First-principles data

According to r2SCAN meta-GGA, CaHf31C16N16 (space group R3m) has a unit cell volume (hexagonal axes, 192 atoms) of 2329 Å³. At the r2SCAN meta-GGA level, Na1 O6 Sb1 Ti2 (space group R3) shows a unit cell volume (hexagonal axes) of 355.2 Å³, a number of atoms in the cell of 30 and a volume per atom of 11.84 Å³.